Simulation summary

[PBEsol+DMFT] TiHfN [P4/nmm, no. 129], in the HfCrN lattice: electronic heat capacity coefficient γ = 7.209 mJ/(mol K²)
[PBEsol+DMFT] RuAg6Pd2 [Immm]: electronic heat capacity coefficient γ = 45.432 mJ/(mol K²)
[PBEsol+DMFT] TiNb2WN4 [P3m1]: electronic heat capacity coefficient γ = 5.384 mJ/(mol K²)
[PBEsol+DMFT] RuMoV₂N₂ [C2, no. 5]: electronic heat capacity coefficient γ = 6.888 mJ/(mol K²)